Simulation summary

VPtSi [F-43m]
functional: MACE-MPA-0 (machine-learned potential)
cell volume V (Z = 4): 193.8 Å³

KCuCl2 [I-42d]
functional: DFT-r2SCAN
unit cell volume (16 atoms): 383.5 Å³

WVP2I2 [P-6m2]
functional: rev-vdW-DF2
volume of the unit cell: 131.3 Å³
number of formula units Z: 1

Ni3Sn3In [Cm]
functional: vdW-DF2
unit cell volume (14 atoms): 294.1 Å³
volume per atom: 21.01 Å³

V2GeO [Cmmm]
functional: DFT-PBEsol
unit-cell volume: 97.59 Å³
number of formula units Z: 2
volume per atom: 12.20 Å³

LiMnRhO4 [Imma]
functional: PBE+U
cell volume (Z = 4): 300.2 Å³
volume per atom: 10.72 Å³

MnZnSb2O7 [C2]
functional: SevenNet-0 (machine-learned potential)
unit cell volume: 329.7 Å³
number of formula units Z: 2

Ba2ZrGeO6 [P4/mmm]
functional: MS0
volume of the unit cell (Z = 1): 135.3 Å³

NaTlS2 [I4/mcm]
functional: DFT-r2SCAN
cell volume V: 372.3 Å³
number of atoms in the cell: 16

MgCd3S2Te2 [Cm]
functional: DFT-PBEsol
unit-cell volume (16 atoms): 456.8 Å³
volume per atom: 28.55 Å³

Ba2TeCl3 [I4/mmm]
functional: r2SCAN+rVV10
unit-cell volume (Z = 4): 825.4 Å³

Zr3Mn3Ge2Si [P-62m]
functional: DFT-r2SCAN
remark: doubtful
volume of the unit cell (9 atoms): 150.8 Å³
volume per atom: 16.76 Å³

MoCrAl2B2 [Amm2]
functional: DFT-r2SCAN
cell volume (12 atoms): 130.7 Å³

Y6MoO12 [R-3]
functional: DFT-HSE06
volume of the conventional unit cell (hexagonal axes): 762.7 Å³
number of atoms in the cell: 57
volume per atom: 13.38 Å³

L12 TiIr3 [Pm-3m]
functional: DFT-PBEsol
volume of the unit cell: 56.32 Å³
number of atoms in the cell: 4
volume per atom: 14.08 Å³

Bi2InAlSe6 [R3m]
functional: optB86b-vdW
unit-cell volume (hexagonal axes): 787.8 Å³
number of atoms in the cell: 30